Computed values

formula  space group  case  theory  remark  enthalpy of formation [eV per atom]  experiment
LaSiBO5  P31  -  r2SCAN  -  -3.2  -
GePb3Sn2  P3m1  -  WC  -  0.2  -
Cr2GeC (chromium germanium carbide)  R-3m  -  r2SCAN  -  0.0  -
ClF2K3  P-3m1  -  PBEsol  -  -2.4  -
Ca3HfN8Ta3  R-3m  -  r2SCAN  -  -1.5  -
C5H3ClCuN2O2  Pc  -  r²SCAN+rVV10  -  -0.3  -
C6H4O2NBr  P-1  -  r²SCAN+rVV10  -  0.0  -
CuCrTe2  R-3m  -  MACE-MPA-0 (machine-learned potential)  -  0.0  -
Co3GaPr3  Cmcm  -  r2SCAN  -  -0.1  -
CdMgS4Zn2  Amm2  -  PBEsol  -  -0.9  -
Br8Fe2Ru  C2/m  -  r²SCAN+U+rVV10  -  -0.5  -
Co3CuPt2  C2/m  -  MACE-MPA-0 (machine-learned potential)  -  -0.1  -
ZrCl4 (zirconium tetrachloride)  P2/c  -  PET-OMat (a learned potential that was trained on PBE), at its own relaxed structure and not DFT's  -  -1.8  formation enthalpy = -980.5 kJ/mol (single crystal, 298 K)
NbO2F  R-3m  -  r2SCAN  -  -3.0  -
CrGaO6Ru  P42nm  -  r²SCAN+U  -  -1.7  -
Al4Au2Pd  R-3m  -  HSE06  doubtful: it includes the strain energy of another functional's geometry  -0.5  -
Ni6Ga2Zn  C2/m  -  HSE06  doubtful: it includes the strain energy of another functional's geometry  -0.2  -
Cs3Rb2PuO6  C2/m  -  r²SCAN+U  -  -2.0  -
GePtTb  Pnma  -  r2SCAN  -  -1.2  -
In3Hf6N4  R3m  -  r2SCAN  -  -1.2  -
N3WY  C2/c  -  r2SCAN  -  -1.2  -
TcIBr3  Cc  -  r²SCAN+rVV10  -  -0.5  -
Ba0.514Sn0.486Te  Fm-3m  random solid solution  r²SCAN+rVV10  -  -1.2  -
CsF7GeRb2  P4/mbm  -  r2SCAN  -  -3.0  -
Rh8Pt2Al  C2/m  -  r2SCAN  -  -0.2  -
Br2INbO  C2  -  r²SCAN+rVV10  -  -1.4  -
HgLi2Se4Sn  I-42m  -  r²SCAN+rVV10  -  -0.8  -
NiSb4Sr3Zn2  P-1  -  r2SCAN  -  -0.8  -
Ba2PtSe  P4/mmm  -  r²SCAN+rVV10  -  -1.5  -
Sc9Te2  Cmc21  -  r2SCAN  -  -0.5  -
AuGa4Pt  P4/mmm  -  r2SCAN  -  -0.4  -
VWZn  P3m1  -  LDA  -  0.1  -